{"formula": "K2NaTlBi2", "sg": "Ibam", "xc": "r2SCAN+rVV10", "calculated density [g/cm^3]": 5.54, "E_compound − E_competing phases [meV/atom]": 0, "E_coh [eV per atom]": 2.16}
{"formula": "Ba2Y2Sc4O11", "sg": "Amm2", "xc": "PBE", "magnetization M [μB/atom]": 0.00}